Formula  Space group  System  Theory  Remark  Result  observed
CaLaRh2Al4  Amm2  -  r2SCAN  -  shear modulus 40.4 GPa; Young's modulus 102 GPa; Poisson ratio 0.27; density 5.08 g/cm³; hydrostatic bulk modulus 67.5 GPa; universal anisotropy index 0.80  -
Rb2Cd(SeO3)2  R-3m  O_i defect  r2SCAN with HSE06 band edges  further charges may be stable  transition level above valence band (0/-1) 3.94 eV; transition level below conduction band (0/-1) 1.50 eV; transition level above valence band (-1/-2) 4.12 eV; transition level below conduction band (-1/-2) 1.33 eV  -
K2NpF6  Immm  -  r2SCAN+U  -  magnetisation 0.23 T  -
As2S1.5Se1.5  P2_1/c  statistically disordered mixed crystal  HSE06  -  calculated band gap with spin-orbit coupling 2.27 eV; calculated least direct gap 2.61 eV; calculated gap bowing 0.36 eV  undoped As2S1.5Se1.5 (amorphous): optical gap 2.0 eV